| Formula | Symmetry | Functional | Result |
|---|---|---|---|
| Li<sub>2</sub>AlB<sub>4</sub> | R-3m | r2SCAN meta-GGA | ΔE<sub>f</sub> -0.2 eV per atom |
| HfRu<sub>2</sub>Si<sub>2</sub> | I4/mmm | r2SCAN meta-GGA | theoretical density 9.47 g/cm^3; energy above the convex hull of competing phases 81 meV atom⁻¹; atomization energy per atom 6.44 eV per atom; density of states at the Fermi level 0.29 per eV per atom |
| BeBrCl | C2/m | PBE+D3 | volume 25 Å3/atom |
| CaTi<sub>2</sub>N<sub>3</sub> | P-3m1 | r2SCAN meta-GGA | theoretical density 4.58 g/cm^3; energy above the convex hull of competing phases 13 meV atom⁻¹; atomization energy per atom 6.03 eV per atom; density of states at the Fermi level 0.28 per eV per atom |
| La(CN<sub>2</sub>)F | P6<sub>3</sub>/mmc | r2SCAN meta-GGA | magnetic moment 0.0 Bohr magnetons per atom |
| Tc<sub>2</sub>AlSi | P4mm | r2SCAN meta-GGA | theoretical density 7.70 g/cm^3; atomization energy per atom 5.62 eV per atom; density of states at the Fermi level 0.411 per eV per atom |
| Zr<sub>2</sub>NbCN<sub>2</sub> | P3m1 | PET-OMAD-S (machine-learned potential) | lowest zone-centre optic mode frequency (negative when imaginary) 137.3 cm^-1 |
| NaFeF<sub>4</sub> | P-3 | r2SCAN meta-GGA | calculated minimum vertical gap between the valence and conduction bands 2.78 eV |